First-principles data

magnetite (Fe3O4), +3% [001] uniaxial strain, lateral dimensions fixed / r²SCAN+rVV10 / net magnetic moment μ 2.00 μ_B/atom; vs experiment: unstrained Fe3O4 (inverse spinel, Fd-3m): saturation moment per atom 0.586 μB (low temperature)
BiPdTi [No. 139] / r2SCAN meta-GGA / net magnetic moment μ 0.37 μ_B/atom
TaRh6In5 [P2/m] / r2SCAN meta-GGA / net magnetic moment μ 0.00 μ_B/atom
La4CuO7 [C2/m] / r2SCAN meta-GGA / net magnetic moment μ 0.00 μ_B/atom
K2Li4Lu4O9 [C2/m] / HSE06 hybrid DFT / net magnetic moment μ 0.00 μ_B/atom
As5CoFe4Li5 [No. 85] / r2SCAN meta-GGA / net magnetic moment μ 0.00 μ_B/atom
Eu3O7Ru [No. 63] / r2SCAN meta-GGA / net magnetic moment μ 0.00 μ_B/atom
Sr2LuRuO6 [P4/mmm] / MVS (remark: not the ground state) / net magnetic moment μ 0.29 μ_B/atom
Fe2MnPt [No. 166], constrained to the MnFe2Ni lattice / HISS / net magnetic moment μ 2.69 μ_B/atom
In3S3Si4 [No. 164] / r²SCAN+rVV10 / net magnetic moment μ 0.00 μ_B/atom
(100)-oriented CeKSe4 surface [No. 125], 6.3 Å thick film / DFT (PBEsol) / net magnetic moment μ 0.17 μ_B/atom
Cr3GeTa2 [No. 194] / r2SCAN meta-GGA / net magnetic moment μ 0.00 μ_B/atom
La4O4S3 [No. 38] / r²SCAN+rVV10 / net magnetic moment μ 0.00 μ_B/atom
CoNi2V [No. 123] / r2SCAN meta-GGA / net magnetic moment μ 0.03 μ_B/atom
AuCuPd6 [No. 123] / r2SCAN meta-GGA / net magnetic moment μ 0.10 μ_B/atom
BiLi5O [No. 129] / r2SCAN meta-GGA / net magnetic moment μ 0.00 μ_B/atom
CoF8Mg2Zn [No. 2], [100], [001] shear strain component = +2.25% / DFT (PBEsol) / net magnetic moment μ 0.25 μ_B/atom
CuRu2Zn9 [No. 123] / r2SCAN meta-GGA / net magnetic moment μ 0.00 μ_B/atom
Be5Fe [No. 216] / HSE12s / net magnetic moment μ 0.42 μ_B/atom
Fe3Zr [No. 194] / r2SCAN meta-GGA / net magnetic moment μ 1.51 μ_B/atom
Nb2S [P4/nmm] / vdW-DF3-opt2 / net magnetic moment μ 0.00 μ_B/atom
CaGaInO4 [No. 14] / HSE06 hybrid DFT / net magnetic moment μ 0.00 μ_B/atom
Ta4Fe7Ge6 [Im-3m] / r2SCAN meta-GGA / net magnetic moment μ 0.00 μ_B/atom
F2NiTe [No. 13] / r²SCAN+rVV10 / net magnetic moment μ 0.50 μ_B/atom